Computed values

cubic cadmium silicide Cd₂Si (Fm-3m)
functional: TM
conventional cell volume: 255.4 Å³
number of formula units Z: 4